Calculated properties

* AlInO₃ (R3c): PBEsol unit cell volume (hexagonal axes, Z = 6) 306.4 Å³
* Ba2N (R-3m): PET-OMat-S (machine-learned potential) unit cell volume (hexagonal axes, Z = 3) 328.8 Å³, volume per atom 36.54 Å³
* Ga₄Al₂O₉ (P3̄c1): r2SCAN unit cell volume (30 atoms) 277.8 Å³
* TmCu₃S₃ (R3̄): HSE06 unit cell volume (hexagonal axes) 733.7 Å³, number of atoms in the cell 42
* WBe₂ (Fd3̄m): r2SCAN unit cell volume 249.1 Å³, number of formula units Z 8, volume per atom 10.38 Å³
* PtPb₂ (Fm3̄m): HSE06 unit cell volume (12 atoms) 305.6 Å³, volume per atom 25.47 Å³
* Zn₂Ge₂P₃Sb (C2): HSE06 unit cell volume 352.2 Å³, number of atoms in the cell 16
* Sc2Co4SnGe (P4/nmm): PET-OMat-S (machine-learned potential) unit cell volume 225.6 Å³, number of formula units Z 2
* LaCo₂AlO₅ (P1): r2SCAN+U unit cell volume 681.7 Å³, number of formula units Z 7
* SrHfO₃ (R3̄): PBE0 unit cell volume (hexagonal axes) 444.3 Å³, number of atoms in the cell 30
* AcOBr (P4/nmm): LDA unit cell volume 131.2 Å³, number of formula units Z 2
* PtGe (F4̄3m): PBE unit cell volume (8 atoms) 178.3 Å³